With optB88-vdW, we obtain for cubic CeB6 (space group #221) an isotropic shear modulus of 123 GPa, an isotropic Young's modulus of 297 GPa, an isotropic Poisson's ratio of 0.207, an elastic constant C11 of 474 GPa, an elastic constant C12 of 16.1 GPa and an elastic constant C13 of 16.1 GPa. In the lab, it shows a C11 of 508 GPa (CsCl-type) and a C12 of 16 GPa (CsCl-type).
Calculations on amorphous Nb0.8Hf0.2O2.06N0.23 on GaN with r²SCAN with hybrid band edges (remark: a learned potential made the glass) yield a hole barrier of 0.671 eV.
With r2SCAN, we obtain for rhombohedral BiNa2KBr6 (space group #146) ((0001)-plane biaxial strain: +1.6%) (remark: without LO-TO splitting) a highest zone-center phonon of 161 cm-1.
Calculations on monoclinic Ca4YO10B3 (space group #8) with r2SCAN (remark: without LO-TO splitting) yield a highest zone-center phonon of 1356 cm-1.
With r²SCAN+U, we obtain for monoclinic CoMgSi2O6 (space group #15) an electron density of states mass of 24 m_e, an effective density of conduction states at 300 K of 2.9e+21 per cm³, a distance to the next conduction band of its spin of 0.00 eV, a hole mass of 14 m_e, a hole density of states mass of 10 m_e and an effective density of valence states at 300 K of 7.9e+20 per cm³.
With r2SCAN, we obtain for orthorhombic Ir2NbYSb2 (space group #31) an electron density of states mass of 1.2 m_e, an effective density of conduction states at 300 K of 3.5e+19 per cm³, a distance to the next conduction band of 0.00 eV, a hole mass of 0.73 m_e, a hole density of states mass of 1.6 m_e and an effective density of valence states at 300 K of 5.1e+19 per cm³.
Calculations on the (C(Al) + C(Al)) complex in sapphire (Al2O3) with HSE06 (remark: C_Al–C_Al(-4) may not be converged; the host may rearrange around C_Al(-3)) yield a binding energy (positive if they attract) (C_Al(-3) + C_Al(-1) → C_Al–C_Al(-4)) of 4.72 eV.
With r2SCAN, we obtain for hexagonal La8C3N (space group #186) a theoretical band gap of 0.0 eV.
Calculations on orthorhombic Yb8Si11 (space group #44) with r2SCAN yield an elastic constant (C11) of 117 GPa, an elastic constant (C12) of 44.2 GPa, an elastic constant (C13) of 37.4 GPa, an elastic constant (C22) of 135 GPa, an elastic constant (C23) of 24.6 GPa and an elastic constant (C33) of 134 GPa.
With r²SCAN+U, we obtain for tetragonal CoBiSbO6 (space group #102) a mean phonon frequency (Bi) of 156 cm-1, a mean phonon frequency (Co) of 213 cm-1, a mean phonon frequency (Sb) of 230 cm-1 and a mean phonon frequency (O) of 435 cm-1.
With r2SCAN, we obtain for monoclinic NiMnSb4 (space group #10) a Neel temperature of 296 K, a mean field temperature of 359 K, a magnon bandwidth of 84 meV, a fastest magnon speed of 32 km/s and a slowest magnon speed of 23 km/s.
With r2SCAN, we obtain for orthorhombic MgBaF4 (space group #63) (+3% uniaxial deformation along [010]) an electron effective mass of 0.52 m_e.
Calculations on monoclinic Bi2W3O16Te2 (space group #15) (temperature: 300 K) with r2SCAN yield a frequency below which heat is carried in 100 nm grains (50%) of 52 cm-1 and a frequency below which heat is carried in 100 nm grains (90%) of 360 cm-1.
Calculations on tetragonal La2CaTe4 (space group #122) with r²SCAN+rVV10 yield a mean on site force constant (Ca) of 46 N/m, a mean on site force constant (La) of 87 N/m and a mean on site force constant (Te) of 76 N/m.
Calculations on NpSe (space group Fm-3m) with r2SCAN yield a magnetic moment of 2.2 μB/atom.
With MACE-MPA-0 (machine-learned potential), we obtain for rhombohedral BiTlAg2Cl6 (space group #146) a volume of 30 Å³/atom.